| crystal | space group | system | method | result |
|---|---|---|---|---|
| BaPt₂S₄ | #11 | T = 600 K | DFT (r2SCAN) | median phonon group velocity (heat-carrying modes, κ_max direction) 1.5 km/s; median lifetime of the phonons responsible for heat conduction along the easiest heat-flow direction 4.0 ps |
| Pr₃EuAl₄O₁₂ | #5 | - | DFT (r2SCAN) | local magnetic moment on Eu excluding the Pr 4f moments 6.04 Bohr magnetons |